{"compound": "3R-copper aluminum oxide", "method": "HSE06", "calculated band gap [eV]": 3.49}
{"compound": "Rb2TlCo2F7", "space_group": "Imm2, #44", "method": "r²SCAN+U", "hole mass (along c) [m_e]": 24, "hole mass (along a) [m_e]": 24}
{"compound": "NiTiB6N6F6", "space_group": "P312", "method": "r²SCAN+rVV10", "volume [Å³/atom]": 10.2}
{"compound": "Pt3InSb2", "space_group": "Cmcm, #63", "method": "r2SCAN", "electrons per atom (filled shells, Sb 5s)": 1.7, "band centre from the Fermi level (filled shells, Sb 5s) [eV]": -9.98, "electrons per atom (filled shells, Sb 5p)": 3.2, "band centre from the Fermi level (filled shells, Sb 5p) [eV]": -4.32}